Simulation summary

intermetallic V₂In (I4/mmm, no. 139)
functional: MS-PBEl
volume of the conventional unit cell (Z = 2): 95.70 Å³

ScTaO₄ (scandium tantalum oxide) (Pmn2₁, no. 31)
functional: HSE06
unit-cell volume: 232.8 Å³
number of atoms in the cell: 12

intermetallic MnFe₄Pt₃Pd₄ (Pmmm, no. 47)
functional: PBEsol
remark: not the ground state
volume of the conventional unit cell: 164.8 Å³
number of atoms in the cell: 12

Na₂PtF₆ (sodium platinum fluoride) (P321, no. 150)
functional: r2SCAN
unit cell volume (Z = 3): 382.6 Å³

La2Zn17 (R-3m)
functional: r2SCAN
unit cell volume (hexagonal axes): 928.0 Å³
number of formula units Z: 3

ZnMg₃SeS₃ (Pmm2, no. 25)
functional: PET-MAD-S 1.6 (machine-learned potential)
volume of the unit cell: 181.8 Å³
number of formula units Z: 1

TiTe (titanium telluride) (P-6m2, no. 187)
functional: revTPSS
unit-cell volume: 41.18 Å³
number of atoms in the cell: 2

TaRe6B3 (P63mc)
functional: r2SCAN
unit cell volume (20 atoms): 244.0 Å³
volume per atom: 12.20 Å³

Ba₂ZnTe₂F₂ (P-4m2, no. 115)
functional: HSE06
cell volume: 189.1 Å³
number of formula units Z: 1

Sr₄TiTa₃O₁₂ (strontium titanium tantalum oxide) (P4/mmm, no. 123)
functional: r2SCAN
unit cell volume (Z = 1): 257.4 Å³

Bi₂ZnTiO₆ (bismuth zinc titanium oxide) (I4mm, no. 107)
functional: r2SCAN
unit-cell volume (Z = 2): 266.2 Å³

KRb₃Sr₄As₄ (potassium rubidium strontium arsenide) (I4mm, no. 107)
functional: PBEsol
cell volume V: 913.1 Å³
number of formula units Z: 2

rock-salt GaN (Fm-3m, no. 225)
functional: PBE+D3(BJ)
unit cell volume (Z = 4): 76.17 Å³
volume per atom: 9.522 Å³

TaNiPt (Ama2)
functional: r2SCAN
volume of the conventional unit cell: 175.0 Å³
number of formula units Z: 4

Ag3P (Pmmn)
functional: HSE06
volume of the unit cell (Z = 2): 137.4 Å³

NiAs-type FeSb (P6₃/mmc, no. 194)
functional: r2SCAN
unit cell volume: 73.88 Å³
number of formula units Z: 2